Cs3BaCa2H9 (space group P-3m1) / DFT-r2SCAN / E_hull 33 meV/atom / atomization energy per atom 2.43 eV per atom / calculated density 3.18 g/cm3
Li2MoO3(TeO3) (space group P2_1/c) / DFT-r2SCAN / E_hull 10 meV/atom / atomization energy per atom 4.74 eV per atom / calculated density 4.53 g/cm3 / energy of formation including the spin-orbit interaction -1.927 eV per atom [expt.: density = 4.548 g/cm³ (X-ray density, X-ray structure determination)]
BaTbAgTe3 (space group Cmcm) / r²SCAN+rVV10 (remark: 4f levels left out) / E_hull 0.0 meV/atom / calculated density 6.79 g/cm3 / energy of formation including the spin-orbit interaction -1.482 eV per atom
Na2SrPuBr8 (space group P2/m) / r²SCAN+rVV10 / E_hull 51 meV/atom / atomization energy per atom 3.46 eV per atom / calculated density 4.23 g/cm3 / energy of formation including the spin-orbit interaction -1.819 eV per atom
Tl2TbHoSe4 (space group P2/m) / r²SCAN+rVV10 (remark: 4f levels left out) / E_hull 0.0 meV/atom / calculated density 7.67 g/cm3 / energy of formation including the spin-orbit interaction -1.573 eV per atom
C26H36N2O10Zn (space group C2) / r²SCAN+rVV10 / E_hull 132 meV/atom / atomization energy per atom 4.71 eV per atom / calculated density 1.48 g/cm3
NaLi2InCl6 (space group R3) / DFT-r2SCAN / E_hull 10 meV/atom / atomization energy per atom 3.24 eV per atom / calculated density 2.74 g/cm3
PbCuF4 (space group I4/mcm) / r²SCAN+U / E_hull 7 meV/atom / calculated density 6.53 g/cm3 / energy of formation including the spin-orbit interaction -2.166 eV per atom
RbNaLi6Si2O8 (space group C2/m) / DFT-r2SCAN / E_hull 0.0 meV/atom / atomization energy per atom 4.91 eV per atom / calculated density 2.90 g/cm3
LaNiO2(O2) (space group P-1) / r²SCAN+U / E_hull 169 meV/atom / calculated density 5.62 g/cm3
CsRb2CdCl5 (space group I4/mcm) / r²SCAN+rVV10 / E_hull 28 meV/atom / atomization energy per atom 3.18 eV per atom / calculated density 3.46 g/cm3
Cs3K2AgCl6 (space group C2/m) / r²SCAN+rVV10 / E_hull 67 meV/atom / atomization energy per atom 3.25 eV per atom / calculated density 3.35 g/cm3
LiTa3Ir4Sb4 (space group I-42m) / DFT-r2SCAN / E_hull 0.0 meV/atom / atomization energy per atom 6.00 eV per atom / calculated density 12.64 g/cm3 / energy of formation including the spin-orbit interaction -0.646 eV per atom
Nb8O3(PO4)(P2O7)7 (space group P1) / DFT-r2SCAN / E_hull 26 meV/atom / atomization energy per atom 5.81 eV per atom / calculated density 3.26 g/cm3
Ba2NpMoO6 (space group I4/m) / r²SCAN+U / E_hull 0.0 meV/atom / calculated density 7.67 g/cm3 / energy of formation including the spin-orbit interaction -3.103 eV per atom
Dy3S2Cl5 (space group Pnma) / DFT-r2SCAN (remark: 4f levels left out) / E_hull 6 meV/atom / calculated density 5.19 g/cm3